Crystal & Symmetry & System & Theory & Remark & Result \\
\hline
trigonal Te & P3121 & N on Te's site & r2SCAN+rVV10 with HSE06 band edges & - & (−/0) CTL above the VBM 0.00 eV; (−/0) CTL below the CBM 0.60 eV \\
FeHfSb & F4̄3m, #216 & compare: mixture & RPBE & - & bandgap computed using the RPBE functional 0.00 eV \\
AlCu₄Si & Amm2, #38 & - & r²SCAN & - & cell volume per atom 12 Å³ per atom \\
Cd₂NTi₄ & Fd3̄m, #227 & (211) facet & r²SCAN & - & specific surface energy 1.3 J/m^2 \\
InTiZnZr & P4mm, #99 & - & r²SCAN & - & rigidity modulus 54.2 GPa; modulus of elasticity 138 GPa; lateral contraction ratio ν 0.28; crystal density 7.06 g/cm^3; inverse volume compressibility 103 GPa; universal anisotropic index 0.76 \\
orthorhombic lithium copper vanadate & - & - & r²SCAN & - & ΔHf -2.0 eV per atom \\
AlCuP₂Se₆ & R3, #146 & P vacancy (V_{P}), on the 3a site, fractional coordinates 0, 0, 0.78 & r2SCAN+rVV10 with HSE06 band edges & - & (3−/2−) CTL above the VBM 2.26 eV; (3−/2−) CTL below the CBM 0.00 eV \\
HfMoSn2S8 & C2/m & +0.8% biaxial strain in the (001) plane & r²SCAN & - & electronic density of states near the Fermi level (within about 0.4 eV) 0.437 states/eV per atom; total energy per atom referenced to zero strain 0.794 meV per atom; ⟨σ∥⟩ (tension positive) 0.769 GPa \\
As₂CaCu₂La & P3̄m1, #164 & - & SevenNet-0 (machine-learned potential) & - & ΔHf -0.9 eV per atom \\
Al₈Mn₄Sc & I4/mmm, #139 & - & r²SCAN & metallic, and in good metals electrons carry most of the heat & bulk-to-shear modulus ratio 1.17; longitudinal sound velocity vL 7.18 km s⁻¹; transverse sound velocity 4.54 km s⁻¹; average sound velocity 5.00 km s⁻¹; Debye characteristic temperature 603 K; minimum phonon thermal conductivity 1.5 W/m·K \\
cobalt metastannate & R3c, #161 & - & r2SCAN+U shifted to the HSE06 gap & - & ordinary refractive index at 589 nm 2.12; refractive index along the c axis at 589 nm 2.05 \\
AsLa₃O₃ & C2/m, #12 & temp. 300 K & r²SCAN & - & median group velocity vg of the heat carriers in the most thermally resistive direction 1.5 km s⁻¹; median lifetime of the phonons responsible for heat conduction along the hardest heat-flow direction 9.0 ps \\